WC gives AlKSiO4 [I-4, tetragonal] a cell volume (14 atoms) of 217.4 Å³.
DFT-PBEsol predicts that GaTh [Cmcm, orthorhombic] has a volume of the conventional unit cell of 197.9 Å³, a number of atoms in the cell of 8 and a volume per atom of 24.73 Å³.
PET-OMAD-S (machine-learned potential) predicts that CsBeF3 [P212121] has a conventional cell volume of 366.4 Å³ and a number of atoms in the cell of 20.
PET-OMAD-S (machine-learned potential) predicts that L12 AlCu3 [Pm-3m] has a unit-cell volume of 47.82 Å³ and a number of atoms in the cell of 4.
DFT-r2SCAN gives Cu3K4CsF12 [Im-3, cubic] a conventional cell volume (40 atoms) of 705.2 Å³.
DFT-r2SCAN gives TaNbMo12 [R-3] a unit cell volume (hexagonal axes, 42 atoms) of 668.9 Å³.
PET-MAD-S 1.6+D3(BJ) (machine-learned potential) gives CsRbTiF6 [P3m1] a unit cell volume (Z = 1) of 151.8 Å³.
r2SCAN+rVV10 predicts that Zn3WAs4 [P-1, triclinic] has a unit cell volume of 1534 Å³ and a number of atoms in the cell of 80.
SevenNet-0 (machine-learned potential) gives In5AlN3As3 [P3m1] a conventional cell volume (Z = 1) of 253.8 Å³.
DFT-r2SCAN gives Ga3ZnON3 [P1, triclinic] a cell volume (Z = 4) of 370.9 Å³.
DFT-PBEsol predicts that ZnGa2SnN4 [I-4] has a conventional cell volume of 197.5 Å³ and a number of formula units Z of 2.
MACE-MPA-0+D3(BJ) (machine-learned potential) gives SiC [P-6m2, hexagonal] a unit cell volume of 42.46 Å³ and a number of formula units Z of 2.
DFT-PBEsol gives AlSb3S2Se4 [Cm, monoclinic] a unit cell volume (20 atoms) of 704.7 Å³.
r2SCAN+rVV10 predicts that NbSbSe4 [P-1, triclinic] has a unit cell volume (12 atoms) of 308.5 Å³.
DFT-PBEsol gives Cd6As3P [R-3m] a volume of the conventional unit cell (hexagonal axes) of 746.7 Å³, a number of atoms in the cell of 30 and a volume per atom of 24.89 Å³.
DFT-r2SCAN gives GaVO4 [Cmcm] a cell volume (Z = 4) of 274.9 Å³ and a volume per atom of 11.45 Å³.